Computed values

[r2SCAN and HSE06] Ba2 Ir1 Mg1 O6 in Fm-3m, no. 225: position of the strongest infrared absorption band = 600 cm⁻¹, intensity of the strongest IR band = 3377 km/mol, summed IR intensity ΣI_IR = 9172 km/mol, ωLO,max = 700 cm⁻¹
[r2SCAN] sulvanite-type copper niobium selenide: position of the strongest infrared absorption band = 316 cm⁻¹, intensity of the strongest IR band = 215 km/mol, summed IR intensity ΣI_IR = 234 km/mol, ωLO,max = 320 cm⁻¹
[r2SCAN] Ca2Ti7O16 in R-3: position of the strongest infrared absorption band = 315 cm⁻¹, intensity of the strongest IR band = 5263 km/mol, summed IR intensity ΣI_IR = 41803 km/mol, ωLO,max = 779 cm⁻¹
[r2SCAN] ZnGaAlO4 in Imma: position of the strongest infrared absorption band = 458 cm⁻¹, intensity of the strongest IR band = 1283 km/mol, summed IR intensity ΣI_IR = 4630 km/mol, ωLO,max = 759 cm⁻¹